formula; space group; functional; negative of the ratio of the real to the imaginary part of the permittivity at 450 nm; reflectance R at λ = 450 nm [%]; reflectance difference between polarizations at 450 nm [points]
PtZrSi; Pnma, No. 62; r2SCAN; 0.00; 47; 13